[r²SCAN] MgP2O6 [C2, monoclinic]: integrated intensity of the strongest infrared band = 1363 km/mol per formula unit, total IR intensity per unit volume = 51.17 km/mol per Å³, fraction of the total IR intensity in the strongest line = 22 %, highest Γ-point phonon frequency without LO–TO splitting = 1271 cm⁻¹
[CHGNet 0.3.0 (machine-learned potential)] Ti4AlN3 MAX phase, (0001) biaxial strain, ε = +0.8%: E(ε) − E(0) = 0.932 meV/atom, mean biaxial stress (tension positive) = 1.558 GPa
[r²SCAN] K2Ni(CN)2 [I4/mmm, tetragonal]: ΔHf = -0.29 eV/atom
[r2SCAN+rVV10] PaO2Br [Cmcm]: calculated density = 6.69 g/cm3, atomisation energy per atom = 6.76 eV/atom
[TPSS] pyrite-type FeTe2 (remark: doubtful): average DOS within approximately ±0.4 eV of the Fermi level = 0.241 states/eV per atom
[r²SCAN] Mg3ZnO4 [P3m1, trigonal], gallium replacing zinc, 1 of 4 replaced: a = 3.249 Å, lattice parameter c = 10.44 Å, average distance from the impurity site to the 4 nearest atoms = 1.906 Å, relative change in mean atomic volume = 0.935 %
[r²SCAN] SrAuSi [P6_3/mmc, hexagonal]: calculated density = 7.06 g/cm3, atomisation energy per atom = 4.00 eV/atom, density of states at the Fermi energy = 0.57 per eV per atom
[GGA-PBE] Na4HgBi2 [R-3m, rhombohedral]: formation energy with respect to competing phases = 29 meV/atom, density of states at the Fermi energy = 0.011 per eV per atom
[r²SCAN] SrPdSi [P2_13, cubic]: volume = 23.2 Å^3/atom
[r²SCAN] Rb2K5MgSn [P-6m2, hexagonal]: net magnetization = 0.00 μ_B/atom
[HSE06] Rb2ZnTiO4 [Cmc2_1, orthorhombic]: calculated smallest direct gap = 4.96 eV
[GGA-PBE] Eu2GdTaO6 [P21/c]: volume = 14.4 Å^3/atom